| compound | symmetry | functional | remark | result |
|---|---|---|---|---|
| CNZr2 | Pmma, orthorhombic | rev-vdW-DF2 | - | unit cell volume (8 atoms) 99.68 Å³; volume per atom 12.46 Å³ |
| Al9GeMn3 | P63/mmc, hexagonal | DFT-r2SCAN | - | unit cell volume (26 atoms) 381.7 Å³ |
| HHf4N2Si | Cmcm, orthorhombic | DFT-r2SCAN | - | unit cell volume 417.0 Å³; number of formula units Z 4; volume per atom 13.03 Å³ |
| KSe2V | R3m, rhombohedral | DFT-PBEsol | - | unit cell volume (hexagonal axes) 274.5 Å³; number of atoms in the cell 12; volume per atom 22.88 Å³ |
| B3C2CsN2 | P-6, hexagonal | DFT-r2SCAN | - | unit cell volume 474.9 Å³; number of formula units Z 4 |
| Au2Cu3Ti | Cmcm, orthorhombic | DFT-r2SCAN | - | unit cell volume (Z = 24) 2055 Å³ |
| AgCuNiSn | F-43m, cubic | PW91 | - | unit cell volume 247.7 Å³; number of formula units Z 4 |
| HRbS | P21/m, monoclinic | DFT-PBEsol | - | unit cell volume (6 atoms) 153.0 Å³ |
| Ir2Nb | I4/mmm, tetragonal | DFT-HSE06 | doubtful: it relaxed to a cell whose proportions differ from the given one's by over 8% | unit cell volume (Z = 2) 94.31 Å³ |
| ordered Hg0.5Zn0.5S | P3m1, trigonal | Stillinger-Weber (force field) | - | unit cell volume (4 atoms) 89.25 Å³ |
| TiNbRu2 | P4/mmm | MACE-MPA-0 (machine-learned potential) | - | unit cell volume (Z = 1) 61.08 Å³; volume per atom 15.27 Å³ |
| Sm3Ga5SnO14 | P3 | DFT-r2SCAN | - | unit cell volume (23 atoms) 291.4 Å³ |
| Co6FeNi | Cmmm, orthorhombic | MEAM (force field) | - | unit cell volume (Z = 2) 178.5 Å³; volume per atom 11.15 Å³ |
| AcRbTe4 | P4/nbm, tetragonal | r2SCAN+rVV10 | - | unit cell volume 466.2 Å³; number of formula units Z 2 |
| La3AlGa4SnO14 | P3 | MACE-MPA-0 (machine-learned potential) | - | unit cell volume (23 atoms) 312.2 Å³ |
| Ga4Mo2Sc | I4/mmm, tetragonal | DFT-PBEsol | - | unit cell volume 223.5 Å³; number of atoms in the cell 14 |